DFT results

compound  space group  theory  result
tantalum digermanide  Pnma  MACE-MPA-0 (machine-learned potential)  volume of the conventional unit cell 202.8 Å³; number of formula units Z 4; volume per atom 16.90 Å³
Cd3SeTe4Zn2  Cm  Stillinger-Weber (force field)  volume of the conventional unit cell (20 atoms) 606.2 Å³; volume per atom 30.31 Å³
strontium thioaluminate  I422  hybrid DFT (HSE06)  volume of the conventional unit cell (Z = 2) 331.1 Å³
Mo(OH)3·H2O  Pc  r²SCAN+U+rVV10  volume of the conventional unit cell 162.0 Å³; number of formula units Z 2; volume per atom 8.100 Å³
PtAsCu6  Fm-3m  DFT (PBE)  volume of the conventional unit cell 419.7 Å³; number of formula units Z 4
Cr7N  C2/m  DFT (r2SCAN)  volume of the conventional unit cell (Z = 2) 194.2 Å³
chalcopyrite copper indium disulfide  I-42d  PET-MAD-S 1.6 (machine-learned potential)  volume of the conventional unit cell 339.4 Å³; number of formula units Z 4
post-aragonite calcium carbonate  -  hybrid DFT (HSE06)  volume of the conventional unit cell 108.2 Å³; number of formula units Z 2; volume per atom 10.82 Å³
δ-AuSn  P63/mmc  PBE0  volume of the conventional unit cell (4 atoms) 92.56 Å³; volume per atom 23.14 Å³
InMg2Sr  Cmcm  DFT (r2SCAN)  volume of the conventional unit cell 951.0 Å³; number of atoms in the cell 32; volume per atom 29.72 Å³
Cu2SeSiTe2  Cmc21  PET-OMat-S+D3(BJ) (machine-learned potential)  volume of the conventional unit cell 566.0 Å³; number of atoms in the cell 24
Pb2Se2SrTe  P-3m1  r²SCAN+rVV10  volume of the conventional unit cell (6 atoms) 187.8 Å³
SrCoRuGe2  I-4m2  DFT (PBEsol)  volume of the conventional unit cell 178.6 Å³; number of formula units Z 2
TaTe4Tl3  I-43m  DFT (r2SCAN)  volume of the conventional unit cell 593.9 Å³; number of atoms in the cell 16
CsNaTe  P-6m2  hybrid DFT (HSE06)  volume of the conventional unit cell (3 atoms) 130.3 Å³
AlAs2Ga2P  P3m1  PET-OMAD-S+D3(BJ) (machine-learned potential)  volume of the conventional unit cell (Z = 1) 127.6 Å³